Crystal, Symmetry, Method, Remark, Second harmonic generation (SHG) coefficient d32 [pm/V], Second harmonic generation (SHG) coefficient d31 [pm/V], Second harmonic generation (SHG) coefficient d33 [pm/V]
Ga2S3, Imm2, r2SCAN meta-GGA, signs depend on the cell's orientation, 19.8, -14.5, -4.68